{"formula": "Na2Cd2F7", "sg": "Cmmm", "xc": "r²SCAN", "electric field gradient Vzz at Na [×10²¹ V/m²]": 0.85, "electric field gradient asymmetry η at the sodium nucleus": 0.21, "absolute value of the nuclear quadrupole coupling constant of sodium [MHz]": 2.13, "highest NQR transition frequency for Na [MHz]": 1.07, "electric field gradient Vzz at Cd [×10²¹ V/m²]": 1.67, "electric field gradient asymmetry η at the cadmium nucleus": 0.95}
{"formula": "MnSn", "sg": "P4/nmm", "case": "(001) surface", "xc": "r²SCAN", "γ_surf [J/m2]": 0.68}